Simulation summary

VIr$_{3}$Al$_{2}$ (No. 123) by r²SCAN+D3(BJ)-ATM => cell volume V 80.58 Å³, number of formula units Z 1
YSc$_{2}$GaN$_{4}$ (No. 166) by PBEsol => cell volume V (hexagonal axes) 276.0 Å³, number of atoms in the cell 24, volume per atom 11.50 Å³
AgNi5 (Cmmm) by EAM (force field) => cell volume V 145.8 Å³, number of formula units Z 2
Ti2WO7 (P2/c) by r²SCAN+rVV10 => cell volume V (Z = 4) 434.4 Å³